Computed values

[DFT-r2SCAN] LuCuS2 (space group Pnma), at T = 300 K: median mean free path Λ of thermal energy carriers = 33 nm, median group speed of heat-conducting phonon modes = 2.1 km/s, median τ of heat-carrying phonons = 14 ps
[DFT-r2SCAN] pekovite (SrSi2B2O8), at T = 300 K: median mean free path Λ of thermal energy carriers = 37 nm, median group speed of heat-conducting phonon modes = 3.7 km/s, median τ of heat-carrying phonons = 9.3 ps
[DFT-r2SCAN] NbBO4 (space group I41/amd), at T = 300 K: median mean free path Λ of thermal energy carriers = 110 nm, median group speed of heat-conducting phonon modes = 5.0 km/s, median τ of heat-carrying phonons = 20 ps
[r²SCAN+U+rVV10] Rb2MnCl6 (space group Fm-3m), at T = 300 K: median mean free path Λ of thermal energy carriers = 13 nm, median group speed of heat-conducting phonon modes = 1.7 km/s, median τ of heat-carrying phonons = 6.7 ps
[DFT-r2SCAN] MgZn2P2 (space group P-3m1), at T = 300 K: median mean free path Λ of thermal energy carriers = 20 nm, median group speed of heat-conducting phonon modes = 2.7 km/s, median τ of heat-carrying phonons = 6.2 ps
[DFT-r2SCAN] Y2BiIrO8 (space group Cmmm), at T = 300 K: median mean free path Λ of thermal energy carriers = 52 nm, median group speed of heat-conducting phonon modes = 3.2 km/s, median τ of heat-carrying phonons = 15 ps
[r²SCAN+rVV10] Ba2Mg2As2O (space group P63/mmc), at T = 300 K: median mean free path Λ of thermal energy carriers = 29 nm, median group speed of heat-conducting phonon modes = 2.0 km/s, median τ of heat-carrying phonons = 15 ps
[DFT-r2SCAN] Ba4GaSbO8 (space group Cmmm), at T = 600 K: median mean free path Λ of thermal energy carriers = 15 nm, median group speed of heat-conducting phonon modes = 2.5 km/s, median τ of heat-carrying phonons = 5.3 ps
[DFT-r2SCAN] La2O2(O2) (space group C2/m), at T = 300 K: median mean free path Λ of thermal energy carriers = 32 nm, median group speed of heat-conducting phonon modes = 2.8 km/s, median τ of heat-carrying phonons = 12 ps
[r²SCAN+rVV10] La2TeS2 (space group P-3m1), at 600 K: median mean free path Λ of thermal energy carriers = 16 nm, median group speed of heat-conducting phonon modes = 2.0 km/s, median τ of heat-carrying phonons = 7.5 ps
[r²SCAN+rVV10] Ag3TaSe3S (space group R3m), at T = 300 K: median mean free path Λ of thermal energy carriers = 55 nm, median group speed of heat-conducting phonon modes = 1.5 km/s, median τ of heat-carrying phonons = 33 ps
[DFT-r2SCAN] YScN2 (space group R-3m), at 300 K: median mean free path Λ of thermal energy carriers = 30 nm, median group speed of heat-conducting phonon modes = 4.1 km/s, median τ of heat-carrying phonons = 6.8 ps
[DFT-r2SCAN] MgHgS2 (space group I-42d), at 300 K: median mean free path Λ of thermal energy carriers = 14 nm, median group speed of heat-conducting phonon modes = 1.6 km/s, median τ of heat-carrying phonons = 9.4 ps
[DFT-r2SCAN] PbGe(PO4)2 (space group C2/c), at 300 K: median mean free path Λ of thermal energy carriers = 2.1 nm, median group speed of heat-conducting phonon modes = 2.0 km/s, median τ of heat-carrying phonons = 0.99 ps
[r²SCAN+U] delafossite AgCrO2 (space group R-3m), at 600 K: median mean free path Λ of thermal energy carriers = 22 nm, median group speed of heat-conducting phonon modes = 4.4 km/s, median τ of heat-carrying phonons = 4.5 ps
[r²SCAN+U] CoTeO4 (space group P21/c), at 300 K: median mean free path Λ of thermal energy carriers = 48 nm, median group speed of heat-conducting phonon modes = 3.6 km/s, median τ of heat-carrying phonons = 13 ps
[DFT-r2SCAN] AgMg2InS4 (space group I-42m), at T = 300 K: median mean free path Λ of thermal energy carriers = 30 nm, median group speed of heat-conducting phonon modes = 2.3 km/s, median τ of heat-carrying phonons = 16 ps
[DFT-r2SCAN] SrAg2V4O12 (space group P4/nbm), at 300 K: median mean free path Λ of thermal energy carriers = 7.0 nm, median group speed of heat-conducting phonon modes = 1.9 km/s, median τ of heat-carrying phonons = 3.8 ps
[DFT-r2SCAN] beta′-molybdenum trioxide, at T = 600 K: median mean free path Λ of thermal energy carriers = 2.9 nm, median group speed of heat-conducting phonon modes = 3.1 km/s, median τ of heat-carrying phonons = 0.95 ps
[r²SCAN+U] Mn2ScInO6 (space group R3), at T = 600 K: median mean free path Λ of thermal energy carriers = 25 nm, median group speed of heat-conducting phonon modes = 3.5 km/s, median τ of heat-carrying phonons = 5.4 ps
[DFT-r2SCAN] BiScIn2O6 (space group R3), at T = 300 K: median mean free path Λ of thermal energy carriers = 69 nm, median group speed of heat-conducting phonon modes = 2.6 km/s, median τ of heat-carrying phonons = 22 ps
[r²SCAN+rVV10] orthorhombic copper germanate, at T = 300 K: median mean free path Λ of thermal energy carriers = 17 nm, median group speed of heat-conducting phonon modes = 2.8 km/s, median τ of heat-carrying phonons = 5.0 ps
[DFT-r2SCAN] YAuSnS3 (space group Pnma), at T = 600 K: median mean free path Λ of thermal energy carriers = 12 nm, median group speed of heat-conducting phonon modes = 1.7 km/s, median τ of heat-carrying phonons = 7.0 ps
[DFT-r2SCAN] Ba2Cu2AlF12 (space group P-1), at T = 300 K: median mean free path Λ of thermal energy carriers = 14 nm, median group speed of heat-conducting phonon modes = 2.3 km/s, median τ of heat-carrying phonons = 5.4 ps
[DFT-r2SCAN] chalcopyrite magnesium silicon arsenide, at T = 600 K: median mean free path Λ of thermal energy carriers = 100 nm, median group speed of heat-conducting phonon modes = 2.8 km/s, median τ of heat-carrying phonons = 32 ps
[DFT-r2SCAN] LaRhIrO6 (space group P-31c), at T = 600 K: median mean free path Λ of thermal energy carriers = 7.8 nm, median group speed of heat-conducting phonon modes = 2.2 km/s, median τ of heat-carrying phonons = 4.0 ps
[r²SCAN+U] Ni2PdF6 (space group P-31m), at T = 600 K: median mean free path Λ of thermal energy carriers = 17 nm, median group speed of heat-conducting phonon modes = 2.5 km/s, median τ of heat-carrying phonons = 5.7 ps
[DFT-r2SCAN] SrIn2O4 (strontium indate) (space group Fd-3m), at T = 600 K: median mean free path Λ of thermal energy carriers = 37 nm, median group speed of heat-conducting phonon modes = 2.8 km/s, median τ of heat-carrying phonons = 9.8 ps
[DFT-r2SCAN] BaAlH5 (space group Pna21), at T = 300 K: median mean free path Λ of thermal energy carriers = 27 nm, median group speed of heat-conducting phonon modes = 2.3 km/s, median τ of heat-carrying phonons = 12 ps
[r²SCAN+rVV10] Ba2ZnSnS5 (space group Cmc21), at T = 600 K: median mean free path Λ of thermal energy carriers = 15 nm, median group speed of heat-conducting phonon modes = 2.0 km/s, median τ of heat-carrying phonons = 5.8 ps
[DFT-r2SCAN] Bi4Ti3O12 (bismuth titanate) (space group Pc), at T = 300 K: median mean free path Λ of thermal energy carriers = 2.2 nm, median group speed of heat-conducting phonon modes = 1.6 km/s, median τ of heat-carrying phonons = 2.1 ps
[DFT-r2SCAN] BiAlRuO6 (space group P42nm), at T = 300 K: median mean free path Λ of thermal energy carriers = 81 nm, median group speed of heat-conducting phonon modes = 3.3 km/s, median τ of heat-carrying phonons = 21 ps